Simulation summary

crystal	space group	theory	worst-axis ρ<sub>0λ</sub> [×10⁻¹⁶ Ω m²]
Sr<sub>2</sub>NiZn<sub>3</sub>Ga<sub>4</sub>	P-4m2, No. 115	DFT-r2SCAN	28.0